First-principles data

[r²SCAN] Ni8In2As (P4/mmm): shear modulus of elasticity = 63.5 GPa, E-modulus = 170 GPa, Poisson ratio = 0.34, crystal density = 9.18 g/cm³, hydrostatic bulk modulus = 174 GPa, universal elastic anisotropy index = 0.94
[r²SCAN] Sc3Os3Ge2Si (P-62m, hexagonal): shear modulus of elasticity = 118 GPa, E-modulus = 292 GPa
[r²SCAN] VRuPt2 (P4/mmm, tetragonal): shear modulus of elasticity = 161 GPa, E-modulus = 403 GPa, Poisson ratio = 0.25, crystal density = 15.8 g/cm³, hydrostatic bulk modulus = 266 GPa, universal elastic anisotropy index = 0.39
[r²SCAN] Ti3SnO8 (Cmmm): shear modulus of elasticity = 112 GPa, E-modulus = 290 GPa
[r²SCAN] Mg3In4Sn4 (C2/m): shear modulus of elasticity = 16.4 GPa, E-modulus = 43.8 GPa, Poisson ratio = 0.34, crystal density = 5.98 g/cm³, hydrostatic bulk modulus = 45.1 GPa, universal elastic anisotropy index = 1.4
[r2SCAN+U+rVV10] V3BO6 (Pnma, orthorhombic): shear modulus of elasticity = 102 GPa, E-modulus = 263 GPa
[r2SCAN+rVV10] orthorhombic zinc germanium dinitride (Pna21, orthorhombic): shear modulus of elasticity = 103 GPa, E-modulus = 262 GPa
[r²SCAN] Sr13Ni2 (P-1, triclinic): shear modulus of elasticity = 8.3 GPa, E-modulus = 20.8 GPa, Poisson ratio = 0.25, crystal density = 2.85 g/cm³, hydrostatic bulk modulus = 13.7 GPa, universal elastic anisotropy index = 0.98